DFT results

tin monoxide (space group Fm-3m) by r²SCAN+rVV10 -> unit cell volume (8 atoms) 129.5 Å³
SbGaO2S (space group P4mm) by LDA -> volume of the unit cell 74.80 Å³, number of formula units Z 1, volume per atom 14.96 Å³
Hf2TaMn3 (space group P4/mmm) by r2SCAN -> cell volume 93.24 Å³, number of atoms in the cell 6
In5FeY3 (space group P-62m) by SevenNet-l3i5 (machine-learned potential) (remark: not the ground state) -> unit cell volume (9 atoms) 219.8 Å³
Ta3CN2 (space group Pmm2) by PET-OMAD-S (machine-learned potential) -> cell volume V (12 atoms) 137.7 Å³
TlCuO (space group I-4m2) by r²SCAN+rVV10 -> unit-cell volume (Z = 8) 437.0 Å³
Bi3V6Sb (space group R3m) by LDA -> unit cell volume (hexagonal axes, 30 atoms) 535.2 Å³
Ca2SrNSb (space group P4/mmm) by PBEsol -> unit cell volume 119.2 Å³, number of atoms in the cell 5, volume per atom 23.84 Å³
NiTeSe (space group P3m1) by PET-OMat-S (machine-learned potential) -> volume of the conventional unit cell 61.25 Å³, number of atoms in the cell 3
spinel ZnFe2O4 (space group Fd-3m) by PBE+U -> unit cell volume (Z = 8) 622.7 Å³
V6TaZr (space group Amm2) by HSEsol -> unit cell volume 235.0 Å³, number of formula units Z 2
gadolinium oxide (space group R-3) by r2SCAN -> conventional cell volume (hexagonal axes, 60 atoms) 948.0 Å³, volume per atom 15.80 Å³
TaHf2Te6 (space group C2/m) by HSE06+D3(BJ) -> unit-cell volume (Z = 2) 491.7 Å³, volume per atom 27.32 Å³
ErPbNaCl6 (space group P-31c) by r²SCAN+rVV10 -> volume of the unit cell 500.0 Å³, number of formula units Z 2
Mn2Sr2OTe2F2 (space group I4/mmm) by HSE06 -> conventional cell volume (Z = 2) 367.6 Å³, volume per atom 20.42 Å³
Y13Lu3O24 (space group P1) by r2SCAN -> unit cell volume (Z = 1) 589.6 Å³